First-principles data

[PBEsol] Ni4AgPdSn2 in R3m: unit cell volume (hexagonal axes) = 337.4 Å³, number of atoms in the cell = 24, volume per atom = 14.06 Å³
[SevenNet-l3i5 (machine-learned potential)] Al₂Y₃ in P4₂/mnm, no. 136: cell volume V = 520.6 Å³, number of atoms in the cell = 20, volume per atom = 26.03 Å³
[optB88-vdW] 1T-SnSe₂ in P3̄m1, no. 164: unit-cell volume = 82.38 Å³, number of formula units Z = 1
[r²SCAN] NaPb in R-3m: unit cell volume (hexagonal axes, 12 atoms) = 341.6 Å³, volume per atom = 28.47 Å³
[r2SCAN+rVV10] hexagonal CoS: cell volume = 48.83 Å³, number of formula units Z = 2
[r2SCAN+rVV10] MgPb₄S₅ in C2/m, no. 12: volume of the conventional unit cell = 490.8 Å³, number of atoms in the cell = 20, volume per atom = 24.54 Å³
[PBEsol] Al₂Ni₇Ge₂ in P6̄m2, no. 187: cell volume V (11 atoms) = 131.4 Å³
[RPBE] Hg₂CdTe₃ in Imm2, no. 44: unit-cell volume = 445.5 Å³, number of formula units Z = 2, volume per atom = 37.13 Å³
[PBEsol] FeTiSr₂O₆ in P4/mmm, no. 123: unit cell volume = 113.1 Å³, number of formula units Z = 1
[r²SCAN] TiAlGaO₅ in Amm2, no. 38: unit cell volume = 339.8 Å³, number of atoms in the cell = 32
[PET-MAD-S 1.6 (machine-learned potential)] Zr6CuTe2 in P-62m: volume of the unit cell = 193.6 Å³, number of formula units Z = 1
[r²SCAN] SnCoMgCaS₄ in P2₁/m, no. 11: volume of the conventional unit cell = 366.9 Å³, number of formula units Z = 2